DFT results

Within DFT-r2SCAN, CrRu (Pm-3m, cubic) is found to have a cell volume (Z = 1) of 26.76 Å³.

Within DFT-r2SCAN, MnNiSi₄ (P4/mmm, tetragonal) is found to have a cell volume of 76.80 Å³ and a number of atoms in the cell of 6.

NiAl₂ (Fm-3m, cubic) was studied in PET-OMat-S (machine-learned potential), where its cell volume equals 182.9 Å³, its number of atoms in the cell equals 12 and its volume per atom equals 15.24 Å³.

Sc₂ZrNi₄Ge₂Si₂ (Immm, orthorhombic) was studied in DFT-r2SCAN, where its cell volume equals 316.8 Å³ and its number of atoms in the cell equals 22.

Within DFT-r2SCAN, Ba₂AuZn₄Ge₃ (P-4m2, tetragonal) is found to have a cell volume of 218.1 Å³ and a number of formula units Z of 1.

Cs₂TlAl₃F₁₂ (R-3m, rhombohedral) was studied in DFT-r2SCAN, where its cell volume (hexagonal axes, 54 atoms) equals 829.4 Å³ and its volume per atom equals 15.36 Å³.

HfAgGa (P-6m2, hexagonal) was studied in PET-OMAD-S (machine-learned potential), where its cell volume (Z = 1) equals 52.34 Å³.

Within DFT-PBE, GaAl2As3 (Cmcm) is found to have a cell volume of 551.1 Å³ and a number of formula units Z of 4.

ReAl₃B₈ (R-3m, rhombohedral) was studied in DFT-r2SCAN, where its cell volume (hexagonal axes) equals 616.3 Å³, its number of formula units Z equals 6 and its volume per atom equals 8.560 Å³.

Within MS-B86bl, Sr₃CaHg₂Ge₂ (P-4m2, tetragonal) is found to have a cell volume of 236.2 Å³ and a number of formula units Z of 1.

Within DFT-r2SCAN, Cu₄Nb₃WO₁₂ (R-3, rhombohedral) is found to have a cell volume (hexagonal axes) of 656.4 Å³, a number of formula units Z of 3 and a volume per atom of 10.94 Å³.

PbSe₂ (Pa-3, cubic) was studied in r2SCAN+rVV10, where its cell volume equals 369.9 Å³, its number of formula units Z equals 4 and its volume per atom equals 30.83 Å³.

PbAgOF (P4/nmm, tetragonal) was studied in SevenNet-l3i5 (machine-learned potential), where its cell volume (Z = 2) equals 127.8 Å³.

PbSbS2Cl (P21/m) was studied in r2SCAN+rVV10, where its cell volume equals 269.8 Å³ and its number of formula units Z equals 2.

ZnGeO₃ (Amm2, orthorhombic) was studied in DFT-PBEsol, where its cell volume equals 142.6 Å³ and its number of atoms in the cell equals 10.

Cu₂Te₅I₂ (P-3m1, trigonal) was studied in r2SCAN+rVV10, where its cell volume equals 284.0 Å³ and its number of atoms in the cell equals 9.

Within Stillinger-Weber (force field), Cd₃HgS₄ (P-43m, cubic) is found to have a cell volume of 199.3 Å³ and a number of atoms in the cell of 8.

Cs₂ZnO₂ (I4/mmm, tetragonal) was studied in DFT-r2SCAN, where its cell volume equals 269.8 Å³ and its number of formula units Z equals 2.

Within DFT-HSE06, ZnBiS₂I (C2/m, monoclinic) is found to have a cell volume (20 atoms) of 504.9 Å³.

Nb₃Mo₃PtAl (Pmm2, orthorhombic) was studied in DFT-r2SCAN, where its cell volume (8 atoms) equals 130.1 Å³ and its volume per atom equals 16.27 Å³.

Within DFT-PBE, SrLa₂Pt₂ (P4/mbm, tetragonal) is found to have a cell volume of 280.0 Å³, a number of formula units Z of 2 and a volume per atom of 28.00 Å³.

Within rVV10, Pb₂Mn₂Te₅ (P-3m1, trigonal) is found to have a cell volume of 270.0 Å³ and a number of atoms in the cell of 9.

Sr(OH)2 (Pnma) was studied in r2SCAN+rVV10, where its cell volume equals 227.8 Å³, its number of formula units Z equals 4 and its volume per atom equals 11.39 Å³.

Within DFT (LDA), PdAu₅InSb (Amm2, orthorhombic) is found to have a cell volume of 283.4 Å³, a number of formula units Z of 2 and a volume per atom of 17.71 Å³.